orthorhombic Sn2Ga3In [Cmcm] by r2SCAN => E_hull 105 meV per atom, cohesive energy (E_coh) 2.80 eV atom⁻¹, density of states at the Fermi energy 0.42 per eV per atom, bare electronic specific heat coefficient γ 5.88 mJ/(mol K²), D_calc 6.53 g/cc, ΔEf with SOC 0.107 eV atom⁻¹